DFT results

## V5Pt [Cmmm]
r²SCAN results
remark: without LO-TO splitting
ω_max(Γ): 299 cm⁻¹

## trigonal Mg3RhAg2(10-10) [P-3m1], 7.8 Å slab
HSE06 results
remark: doubtful
density of states within about 0.2 eV of the Fermi energy: 0.297 states/eV per atom

## monoclinic C2H4N4O2S2 [P21/c]
r2SCAN+rVV10 results
distance to the convex hull: 251 meV/atom
cohesive energy per atom: 4.24 eV/atom
ρ_calc: 1.91 g/cc

## baddeleyite-type tantalum oxynitride
rev-vdW-DF2 results
net magnetization: 0.00 μ_B/atom

## trigonal SrCaMg2Sn2 [P-3m1]
r²SCAN results
unscreened Drude plasma energy: 2.08 eV
first (lowest) plasmon energy: 11.62 eV
interband absorption onset energy: 0.54 eV
fraction of incident sunlight absorbed by an opaque specimen: 52 %
visible light transmittance of a 10 nm film: 17 %
spectral width of the indefinite-permittivity range: 0.00 eV

## rhombohedral Au4SnP10 [R3m]
r2SCAN + spin-orbit coupling results
remark: The undoped crystal's own electrons and holes change the coefficient by 10 μV/K or more up to 10²⁰ per cm³ at 300 K, up to 10²⁰ at 600 K and up to 10²¹ at 900 K, and the second set's often at heavier doping and lower temperature too. Those values, of which some even have their sign reversed, hang on the overlap, and on giving electrons and holes the same relaxation time. r2SCAN can close a real gap. HSE06 gives these bands no gap
intrinsic electrical conductivity in the a direction divided by the relaxation time at 300 K: 19 ×10¹⁸ per Ω m s
intrinsic electrical conductivity in the a direction divided by the relaxation time at 600 K: 19 ×10¹⁸ per Ω m s
intrinsic electrical conductivity in the a direction divided by the relaxation time at 900 K: 21 ×10¹⁸ per Ω m s
conductivity-to-relaxation-time ratio (undoped, c direction, 300 K): 16 ×10¹⁸ per Ω m s
conductivity-to-relaxation-time ratio (undoped, c direction, 600 K): 17 ×10¹⁸ per Ω m s
conductivity-to-relaxation-time ratio (undoped, c direction, 900 K): 19 ×10¹⁸ per Ω m s

## C11H7ClFN3O [P-1]
r2SCAN+rVV10 results
distance to the convex hull: 336 meV/atom
cohesive energy per atom: 5.17 eV/atom
ρ_calc: 1.70 g/cc

## Sr6Nb7O21 [R-3]
r2SCAN+rVV10 results
shear modulus of elasticity: 101 GPa
tensile modulus: 260 GPa